Task: estimate the r²SCAN result for AgSi3Sr2Zn4 (P-4m2).
Answer: plasma frequency 4.29 eV, rms Fermi velocity 6.90 ×10⁵ m/s, resistivity times mean free path 19.5 ×10⁻¹⁶ Ω m², lowest plasma frequency 2.78 eV, highest plasma frequency 4.87 eV and resistivity times mean free path along best axis 15.2 ×10⁻¹⁶ Ω m²

Task: estimate the r²SCAN result for Ca3P4Pd7 (C2/m).
Answer: plasma frequency 2.73 eV, rms Fermi velocity 3.30 ×10⁵ m/s, resistivity times mean free path 23.6 ×10⁻¹⁶ Ω m², lowest plasma frequency 2.04 eV, highest plasma frequency 3.44 eV and resistivity times mean free path along best axis 15.0 ×10⁻¹⁶ Ω m²

Q: What does r²SCAN give for In2IrPdSr (P4/nmm)?
A: The plasma frequency is 4.40 eV, the rms Fermi velocity is 5.95 ×10⁵ m/s, the resistivity times mean free path is 15.7 ×10⁻¹⁶ Ω m², the lowest plasma frequency is 3.63 eV, the highest plasma frequency is 4.73 eV and the resistivity times mean free path along best axis is 13.3 ×10⁻¹⁶ Ω m².

Task: estimate the r²SCAN result for Ca4Rh2Zn3 (C2/m).
Answer: plasma frequency 3.32 eV, rms Fermi velocity 4.44 ×10⁵ m/s, resistivity times mean free path 21.2 ×10⁻¹⁶ Ω m², lowest plasma frequency 2.74 eV, highest plasma frequency 3.72 eV and resistivity times mean free path along best axis 17.4 ×10⁻¹⁶ Ω m²

Task: estimate the r²SCAN result for Co2In5Ti4 (P2/m).
Answer: plasma frequency 2.58 eV, rms Fermi velocity 3.45 ×10⁵ m/s, resistivity times mean free path 26.8 ×10⁻¹⁶ Ω m², lowest plasma frequency 1.48 eV, highest plasma frequency 3.43 eV and resistivity times mean free path along best axis 15.7 ×10⁻¹⁶ Ω m²

Q: What does r2SCAN+rVV10 give for AuFeSb6 (C2/m)?
A: The plasma frequency is 2.34 eV, the rms Fermi velocity is 3.83 ×10⁵ m/s, the resistivity times mean free path is 38.3 ×10⁻¹⁶ Ω m², the lowest plasma frequency is 2.15 eV, the highest plasma frequency is 2.62 eV and the resistivity times mean free path along best axis is 31.0 ×10⁻¹⁶ Ω m².

Task: estimate the r²SCAN result for C2Lu2Re (Pnma).
Answer: plasma frequency 2.84 eV, rms Fermi velocity 3.85 ×10⁵ m/s, resistivity times mean free path 25.0 ×10⁻¹⁶ Ω m², lowest plasma frequency 2.48 eV, highest plasma frequency 3.17 eV and resistivity times mean free path along best axis 20.5 ×10⁻¹⁶ Ω m²

Task: estimate the r²SCAN result for YIr2Al2 (P4/nmm).
Answer: plasma frequency 4.12 eV, rms Fermi velocity 5.36 ×10⁵ m/s, resistivity times mean free path 16.0 ×10⁻¹⁶ Ω m², lowest plasma frequency 3.67 eV, highest plasma frequency 4.33 eV and resistivity times mean free path along best axis 14.0 ×10⁻¹⁶ Ω m²

Q: What does r²SCAN give for MgPtZn2 (Pnma)?
A: The plasma frequency is 4.89 eV, the rms Fermi velocity is 6.44 ×10⁵ m/s, the resistivity times mean free path is 14.2 ×10⁻¹⁶ Ω m², the lowest plasma frequency is 4.66 eV, the highest plasma frequency is 5.20 eV and the resistivity times mean free path along best axis is 12.6 ×10⁻¹⁶ Ω m².

Q: What does r²SCAN give for Ba2CuIr3Sn4 (P-4m2)?
A: The plasma frequency is 3.61 eV, the rms Fermi velocity is 4.14 ×10⁵ m/s, the resistivity times mean free path is 16.7 ×10⁻¹⁶ Ω m², the lowest plasma frequency is 1.96 eV, the highest plasma frequency is 4.19 eV and the resistivity times mean free path along best axis is 12.5 ×10⁻¹⁶ Ω m².

Task: estimate the r²SCAN result for Ga4NiRu2Sc (R-3m).
Answer: plasma frequency 3.23 eV, rms Fermi velocity 4.67 ×10⁵ m/s, resistivity times mean free path 25.4 ×10⁻¹⁶ Ω m², lowest plasma frequency 2.42 eV, highest plasma frequency 3.57 eV and resistivity times mean free path along best axis 21.1 ×10⁻¹⁶ Ω m²

Task: estimate the r2SCAN+rVV10 result for AuSbTe (P3m1).
Answer: plasma frequency 6.38 eV, rms Fermi velocity 9.99 ×10⁵ m/s, resistivity times mean free path 13.0 ×10⁻¹⁶ Ω m², lowest plasma frequency 6.33 eV, highest plasma frequency 6.48 eV and resistivity times mean free path along best axis 12.3 ×10⁻¹⁶ Ω m²

Q: What does r²SCAN give for Mg4Si4Sr3 (Immm)?
A: The plasma frequency is 1.32 eV, the rms Fermi velocity is 4.44 ×10⁵ m/s, the resistivity times mean free path is 135 ×10⁻¹⁶ Ω m², the lowest plasma frequency is 0.61 eV, the highest plasma frequency is 2.02 eV and the resistivity times mean free path along best axis is 64.1 ×10⁻¹⁶ Ω m².

Q: What does r²SCAN give for VZn8Zr3 (R3m)?
A: The plasma frequency is 2.45 eV, the rms Fermi velocity is 3.25 ×10⁵ m/s, the resistivity times mean free path is 28.8 ×10⁻¹⁶ Ω m², the lowest plasma frequency is 2.28 eV, the highest plasma frequency is 2.54 eV and the resistivity times mean free path along best axis is 26.7 ×10⁻¹⁶ Ω m².

Q: What does r²SCAN give for Fe2VSe4 (C2/m)?
A: The plasma frequency is 0.73 eV, the rms Fermi velocity is 1.36 ×10⁵ m/s, the resistivity times mean free path is 143 ×10⁻¹⁶ Ω m², the lowest plasma frequency is 0.35 eV, the highest plasma frequency is 0.98 eV and the resistivity times mean free path along best axis is 96.4 ×10⁻¹⁶ Ω m².

Q: What does r²SCAN give for AuPd2 (I4/mmm)?
A: The plasma frequency is 5.78 eV, the rms Fermi velocity is 4.10 ×10⁵ m/s, the resistivity times mean free path is 7.87 ×10⁻¹⁶ Ω m², the lowest plasma frequency is 5.39 eV, the highest plasma frequency is 5.96 eV and the resistivity times mean free path along best axis is 7.33 ×10⁻¹⁶ Ω m².

Q: What does r²SCAN give for Ni2Zn3Zr2 (C2/m)?
A: The plasma frequency is 3.95 eV, the rms Fermi velocity is 4.27 ×10⁵ m/s, the resistivity times mean free path is 14.3 ×10⁻¹⁶ Ω m², the lowest plasma frequency is 2.76 eV, the highest plasma frequency is 4.70 eV and the resistivity times mean free path along best axis is 10.8 ×10⁻¹⁶ Ω m².

Task: estimate the r²SCAN result for Ag2Ba3Zn9 (Immm).
Answer: plasma frequency 3.71 eV, rms Fermi velocity 4.58 ×10⁵ m/s, resistivity times mean free path 18.9 ×10⁻¹⁶ Ω m², lowest plasma frequency 2.94 eV, highest plasma frequency 4.23 eV and resistivity times mean free path along best axis 16.3 ×10⁻¹⁶ Ω m²

Q: What does r²SCAN give for La3Si4Zn2 (C2/m)?
A: The plasma frequency is 3.05 eV, the rms Fermi velocity is 4.86 ×10⁵ m/s, the resistivity times mean free path is 26.9 ×10⁻¹⁶ Ω m², the lowest plasma frequency is 2.51 eV, the highest plasma frequency is 3.36 eV and the resistivity times mean free path along best axis is 23.6 ×10⁻¹⁶ Ω m².

Task: estimate the r²SCAN result for CoScZn (Pnma).
Answer: plasma frequency 2.87 eV, rms Fermi velocity 3.02 ×10⁵ m/s, resistivity times mean free path 18.8 ×10⁻¹⁶ Ω m², lowest plasma frequency 1.89 eV, highest plasma frequency 3.50 eV and resistivity times mean free path along best axis 12.5 ×10⁻¹⁶ Ω m²

Task: estimate the r²SCAN result for AgCaSn (P-6m2).
Answer: plasma frequency 3.02 eV, rms Fermi velocity 6.12 ×10⁵ m/s, resistivity times mean free path 36.0 ×10⁻¹⁶ Ω m², lowest plasma frequency 1.75 eV, highest plasma frequency 3.48 eV and resistivity times mean free path along best axis 27.6 ×10⁻¹⁶ Ω m²

Task: estimate the r²SCAN result for Sc2PdZn (P4/mmm).
Answer: plasma frequency 5.07 eV, rms Fermi velocity 5.41 ×10⁵ m/s, resistivity times mean free path 10.8 ×10⁻¹⁶ Ω m², lowest plasma frequency 4.91 eV, highest plasma frequency 5.37 eV and resistivity times mean free path along best axis 9.81 ×10⁻¹⁶ Ω m²

Task: estimate the r²SCAN result for Ru2V5 (C2/m).
Answer: plasma frequency 5.02 eV, rms Fermi velocity 4.60 ×10⁵ m/s, resistivity times mean free path 9.83 ×10⁻¹⁶ Ω m², lowest plasma frequency 4.85 eV, highest plasma frequency 5.16 eV and resistivity times mean free path along best axis 9.43 ×10⁻¹⁶ Ω m²

Q: What does r²SCAN give for LiTa3B8 (P6/mmm)?
A: The plasma frequency is 5.80 eV, the rms Fermi velocity is 7.65 ×10⁵ m/s, the resistivity times mean free path is 11.7 ×10⁻¹⁶ Ω m², the lowest plasma frequency is 2.37 eV, the highest plasma frequency is 6.90 eV and the resistivity times mean free path along best axis is 8.35 ×10⁻¹⁶ Ω m².

Q: What does r²SCAN give for Hf2RhZr3 (Cmmm)?
A: The plasma frequency is 3.85 eV, the rms Fermi velocity is 3.46 ×10⁵ m/s, the resistivity times mean free path is 12.7 ×10⁻¹⁶ Ω m², the lowest plasma frequency is 3.01 eV, the highest plasma frequency is 4.64 eV and the resistivity times mean free path along best axis is 9.45 ×10⁻¹⁶ Ω m².

Q: What does r²SCAN give for Ga3InZn3 (P63/mmc)?
A: The plasma frequency is 6.76 eV, the rms Fermi velocity is 9.71 ×10⁵ m/s, the resistivity times mean free path is 11.1 ×10⁻¹⁶ Ω m², the lowest plasma frequency is 6.09 eV, the highest plasma frequency is 7.94 eV and the resistivity times mean free path along best axis is 8.55 ×10⁻¹⁶ Ω m².

Q: What does r²SCAN give for CSe3Y4 (Cmmm)?
A: The plasma frequency is 3.15 eV, the rms Fermi velocity is 5.35 ×10⁵ m/s, the resistivity times mean free path is 27.8 ×10⁻¹⁶ Ω m², the lowest plasma frequency is 2.98 eV, the highest plasma frequency is 3.25 eV and the resistivity times mean free path along best axis is 25.9 ×10⁻¹⁶ Ω m².

Task: estimate the r²SCAN result for Ga12Hf3Sc (P4mm).
Answer: plasma frequency 4.75 eV, rms Fermi velocity 8.45 ×10⁵ m/s, resistivity times mean free path 19.6 ×10⁻¹⁶ Ω m², lowest plasma frequency 3.63 eV, highest plasma frequency 5.22 eV and resistivity times mean free path along best axis 16.2 ×10⁻¹⁶ Ω m²

Q: What does r²SCAN give for Ga2MgPd (Cmcm)?
A: The plasma frequency is 6.20 eV, the rms Fermi velocity is 9.16 ×10⁵ m/s, the resistivity times mean free path is 12.4 ×10⁻¹⁶ Ω m², the lowest plasma frequency is 5.07 eV, the highest plasma frequency is 6.89 eV and the resistivity times mean free path along best axis is 10.3 ×10⁻¹⁶ Ω m².

Task: estimate the r²SCAN result for U2RuGa8 (P4/mmm).
Answer: plasma frequency 3.16 eV, rms Fermi velocity 4.62 ×10⁵ m/s, resistivity times mean free path 25.0 ×10⁻¹⁶ Ω m², lowest plasma frequency 2.31 eV, highest plasma frequency 3.50 eV and resistivity times mean free path along best axis 21.0 ×10⁻¹⁶ Ω m²

Q: What does r2SCAN+rVV10 give for AuORb4 (Cmcm)?
A: The plasma frequency is 1.62 eV, the rms Fermi velocity is 4.50 ×10⁵ m/s, the resistivity times mean free path is 86.6 ×10⁻¹⁶ Ω m², the lowest plasma frequency is 0.87 eV, the highest plasma frequency is 2.13 eV and the resistivity times mean free path along best axis is 50.0 ×10⁻¹⁶ Ω m².

Task: estimate the r²SCAN result for EuGaGe (P63/mmc).
Answer: plasma frequency 2.16 eV, rms Fermi velocity 2.82 ×10⁵ m/s, resistivity times mean free path 31.2 ×10⁻¹⁶ Ω m², lowest plasma frequency 1.91 eV, highest plasma frequency 2.60 eV and resistivity times mean free path along best axis 23.2 ×10⁻¹⁶ Ω m²